{"formula": "a-GaSbTe (atomic ratio Ga:Sb:Te = 15:13:72)", "xc": "r²SCAN+rVV10", "remark": "a learned potential made the glass", "harmonic heat capacity (100 K) [J/(g K)]": 0.173, "harmonic heat capacity (150 K) [J/(g K)]": 0.192, "harmonic heat capacity (200 K) [J/(g K)]": 0.200, "harmonic heat capacity (250 K) [J/(g K)]": 0.204, "harmonic heat capacity (300 K) [J/(g K)]": 0.206, "harmonic heat capacity (400 K) [J/(g K)]": 0.208}
{"formula": "amorphous Sn77Ge23 oxide", "xc": "r²SCAN+rVV10", "remark": "a learned potential made the glass", "harmonic heat capacity (500 K) [J/(g K)]": 0.472, "harmonic heat capacity (600 K) [J/(g K)]": 0.489}